Simulation summary

Pd4Sc5Si6 [#71] was studied in r2SCAN, where its stiffness matrix element C11 equals 213 GPa, its stiffness matrix element C12 equals 107 GPa, its stiffness matrix element C13 equals 72.9 GPa, its stiffness matrix element C22 equals 261 GPa, its stiffness matrix element C23 equals 81.8 GPa and its stiffness matrix element C33 equals 206 GPa.

Within r²SCAN+U+rVV10, C4H12Cu3Mo2N2O10 [#2] is found to have a stiffness matrix element C45 of -8.2 GPa, a stiffness matrix element C46 of 5.4 GPa and a stiffness matrix element C56 of -2.1 GPa.

PtNi2Ti3 [#10] was studied in r2SCAN, where its stiffness matrix element C44 equals 64.5 GPa, its stiffness matrix element C55 equals 57.9 GPa, its stiffness matrix element C66 equals 33.4 GPa, its stiffness matrix element C15 equals -12.4 GPa, its stiffness matrix element C25 equals 23.0 GPa and its stiffness matrix element C35 equals -4.6 GPa.

Within r2SCAN, CaTiP2O8 [#12] is found to have a stiffness matrix element C44 of 68.4 GPa, a stiffness matrix element C55 of 52.5 GPa, a stiffness matrix element C66 of 59.4 GPa, a stiffness matrix element C15 of -26.5 GPa, a stiffness matrix element C25 of -25.8 GPa and a stiffness matrix element C35 of -10.4 GPa.

Within r²SCAN+U, Ag3NiPd3O8 [C2/m] (remark: elastically unstable) is found to have a stiffness matrix element C11 of 195 GPa, a stiffness matrix element C12 of 101 GPa, a stiffness matrix element C13 of 69.2 GPa, a stiffness matrix element C22 of 235 GPa, a stiffness matrix element C23 of 114 GPa and a stiffness matrix element C33 of 159 GPa.

LaYO2CN2 [#156] was studied in r2SCAN, where its stiffness matrix element C11 equals 166 GPa, its stiffness matrix element C12 equals 86.6 GPa, its stiffness matrix element C13 equals 83.2 GPa, its stiffness matrix element C33 equals 207 GPa, its stiffness matrix element C44 equals 6.3 GPa and its stiffness matrix element C14 equals -3.4 GPa.

Within r²SCAN+U, Nb2FeMg2O8 [#15] is found to have a stiffness matrix element C44 of 73.5 GPa, a stiffness matrix element C55 of 51.1 GPa, a stiffness matrix element C66 of 54.6 GPa, a stiffness matrix element C15 of -19.2 GPa, a stiffness matrix element C25 of -8.2 GPa and a stiffness matrix element C35 of -34.5 GPa.

Within r²SCAN+rVV10, IrNiSe4 [#12] is found to have a stiffness matrix element C46 of -10.7 GPa.

Within r2SCAN, IrCa2Si2 [#12] is found to have a stiffness matrix element C46 of 1.9 GPa.

Within r²SCAN+U, FeP4O11 [P-1] is found to have a stiffness matrix element C44 of 30.9 GPa, a stiffness matrix element C55 of 30.3 GPa, a stiffness matrix element C66 of 20.4 GPa, a stiffness matrix element C14 of 2.0 GPa, a stiffness matrix element C15 of -0.6 GPa and a stiffness matrix element C16 of -2.7 GPa.

NiCoNb4 [#124] was studied in r2SCAN, where its stiffness matrix element C11 equals 306 GPa, its stiffness matrix element C12 equals 168 GPa, its stiffness matrix element C13 equals 142 GPa, its stiffness matrix element C33 equals 333 GPa, its stiffness matrix element C44 equals 65.5 GPa and its stiffness matrix element C66 equals 29.0 GPa.

C16H12N2O4PbS [#2] was studied in r²SCAN+rVV10, where its stiffness matrix element C11 equals 19.9 GPa, its stiffness matrix element C12 equals 13.9 GPa, its stiffness matrix element C13 equals 12.7 GPa, its stiffness matrix element C22 equals 35.2 GPa, its stiffness matrix element C23 equals 15.6 GPa and its stiffness matrix element C33 equals 37.9 GPa.

Within r2SCAN, AuYGe [#186] is found to have a stiffness matrix element C11 of 188 GPa, a stiffness matrix element C12 of 93.3 GPa, a stiffness matrix element C13 of 68.1 GPa, a stiffness matrix element C33 of 113 GPa and a stiffness matrix element C44 of 58.8 GPa.

Ga6Zn12Mg [#148] was studied in r2SCAN (remark: elastically unstable), where its stiffness matrix element C15 equals 17.7 GPa.

Within r²SCAN+U, WCrO3 [#14] is found to have a stiffness matrix element C46 of -6.2 GPa.

Within r2SCAN, CoRh5Al4 [P4/mmm] is found to have a stiffness matrix element C11 of 353 GPa, a stiffness matrix element C12 of 139 GPa, a stiffness matrix element C13 of 152 GPa, a stiffness matrix element C33 of 330 GPa, a stiffness matrix element C44 of 125 GPa and a stiffness matrix element C66 of 123 GPa.

Within r2SCAN, TiAsSe [#71] is found to have a stiffness matrix element C44 of 66.2 GPa, a stiffness matrix element C55 of 97.9 GPa and a stiffness matrix element C66 of 61.8 GPa.

Within r2SCAN, CaSe2 [I4/mcm] is found to have a stiffness matrix element C11 of 87.0 GPa, a stiffness matrix element C12 of 61.3 GPa, a stiffness matrix element C13 of 19.5 GPa, a stiffness matrix element C33 of 88.0 GPa, a stiffness matrix element C44 of 27.0 GPa and a stiffness matrix element C66 of 68.1 GPa.

RbHSO4 [#14] was studied in r2SCAN, where its stiffness matrix element C44 equals 14.6 GPa, its stiffness matrix element C55 equals 7.0 GPa, its stiffness matrix element C66 equals 9.8 GPa, its stiffness matrix element C15 equals -5.3 GPa, its stiffness matrix element C25 equals 1.8 GPa and its stiffness matrix element C35 equals -6.4 GPa.

Y4P3S [I4/mmm] was studied in r2SCAN, where its stiffness matrix element C11 equals 221 GPa, its stiffness matrix element C12 equals 30.0 GPa, its stiffness matrix element C13 equals 29.9 GPa, its stiffness matrix element C33 equals 220 GPa, its stiffness matrix element C44 equals 52.0 GPa and its stiffness matrix element C66 equals 52.2 GPa.

Within r2SCAN, MgB2O4 [#15] is found to have a stiffness matrix element C46 of -42.4 GPa.

Within r2SCAN, AgSrBa4 [#11] (remark: elastically unstable) is found to have a stiffness matrix element C44 of 5.1 GPa, a stiffness matrix element C55 of 7.6 GPa, a stiffness matrix element C66 of -1.0 GPa, a stiffness matrix element C15 of 1.2 GPa, a stiffness matrix element C25 of -0.2 GPa and a stiffness matrix element C35 of 0.6 GPa.

CaLa2Au2 [P4/mbm] was studied in r2SCAN (remark: elastically unstable), where its stiffness matrix element C11 equals 57.9 GPa, its stiffness matrix element C12 equals 60.7 GPa, its stiffness matrix element C13 equals 44.4 GPa, its stiffness matrix element C33 equals 70.5 GPa, its stiffness matrix element C44 equals 17.0 GPa and its stiffness matrix element C66 equals 15.5 GPa.

Sc2O5Se [#14] was studied in r2SCAN, where its stiffness matrix element C46 equals -3.7 GPa.